DFT results

Calculations on SrFe$_2$OS$_2$ (space group Pmmn, #59) with r2SCAN yield a free path beyond which half of the heat is carried at 300 K by the Boltzmann equation in r2SCAN of 33.4 nm and a share of the heat-carrying phonons' scattering that is by four-phonon collisions at 300 K by the Boltzmann equation in r2SCAN of 8.1 %. With r2SCAN, we obtain for Ba2B4Se13 (space group P21/c) a free path beyond which half of the heat is carried at 300 K by the Boltzmann equation in r2SCAN of 19.7 nm, a mean lattice thermal conductivity with one isotope of each element at 300 K by the Boltzmann equation in r2SCAN of 0.59 W/(m K), a share of the heat-carrying phonons' scattering that is by four-phonon collisions at 300 K by the Boltzmann equation in r2SCAN of 6.0 % and a lattice thermal conductivity in its best direction at 300 K by the Boltzmann equation in r2SCAN of 0.85 W/(m K). Calculations on SrGa$_2$Ge$_2$O$_8$ (space group P2$_1$/c, #14) with r2SCAN yield a free path beyond which half of the heat is carried at 300 K by the Boltzmann equation in r2SCAN of 32.5 nm and a share of the heat-carrying phonons' scattering that is by four-phonon collisions at 300 K by the Boltzmann equation in r2SCAN of 13.1 %. With r2SCAN, we obtain for CuHgSe$_2$ (space group I$\bar{4}$2d, #122) a free path beyond which half of the heat is carried at 300 K by the Boltzmann equation in r2SCAN of 81.4 nm and a share of the heat-carrying phonons' scattering that is by four-phonon collisions at 300 K by the Boltzmann equation in r2SCAN of 27.7 %.